Simulation summary

* PtB (platinum boride) (P6₃/mmc, no. 194): DFT (PBEsol) mass density 15.77 g/cm3, energy relative to competing phases 239 meV/atom, D(E_F) 0.49 per eV per atom [experiment: density = 17.253 g/cm³ (X-ray)]
* amorphous Si10Ge8Ga7Te75: a learned potential ρ 5.091 g/cm3, number density 28.079 atoms/nm³, mean coordination number 2.638
* Mg2HgZnTe2S2 (Fmm2): DFT (r2SCAN) mass density 4.803 g/cm3, average nearest-neighbour interatomic distance 2.502 Å, length of lattice vector a 8.569 Å, cell parameter along the b axis 8.661 Å, length of lattice vector c 11.81 Å, mean interatomic distance between sulfur and its 4 nearest neighbouring atoms 2.514 Å
* VCoAlB6 (Pbam): DFT (r2SCAN) mass density 4.61 g/cm3, energy relative to competing phases 164 meV/atom, atomization energy per atom 5.78 eV per atom, D(E_F) 0.35 per eV per atom
* ordered ScTe₀.₅Se₀.₅ (P4/mmm, no. 123): DFT (r2SCAN) mass density 5.314 g/cm3, average nearest-neighbour interatomic distance 2.849 Å, mean interatomic distance between selenium and its 6 nearest neighbouring atoms 2.850 Å, mean interatomic distance between tellurium and its 6 nearest neighbouring atoms 2.850 Å
* amorphous Sb₀.₁₉Se₀.₈₁: r²SCAN+rVV10 ρ 4.686 g/cm3, average bond distance 2.512 Å
* amorphous Ti–Zr (60 at.% Ti and 40 at.% Zr): DFT (r2SCAN) (remark: a learned potential made the glass; some cells are partly ordered) ρ 5.49 g/cm3
* amorphous Ta₀.₅₈Si₀.₂₉Zr₀.₁₃O₂.₂₉: r²SCAN+rVV10 (remark: a learned potential made the glass) ρ 5.858 g/cm3, Young's modulus 89.554 GPa, average cation coordination 5.167, average bond distance 1.898 Å, formation energy E_f -3.069 eV per atom